Within DFT-r2SCAN, YPd4Au3O12 [Im-3, no. 204] is found to have a L* of 65, an a* of -7, a CIELAB b* of 4 and a chroma C* of 8. Within DFT-r2SCAN, Ca2Pt4AgSb3 [P-4m2] is found to have a L* of 73, an a* of 0.00, a CIELAB b* of 3 and a chroma C* of 3. LaScCu2 [R-3m] was studied in DFT-r2SCAN, where its L* equals 78, its a* equals 4, its CIELAB b* equals 3 and its chroma C* equals 5. Zn5Ga2Al12 [Immm, no. 71] was studied in DFT-r2SCAN, where its L* equals 93, its a* equals -2, its CIELAB b* equals -3 and its chroma C* equals 3.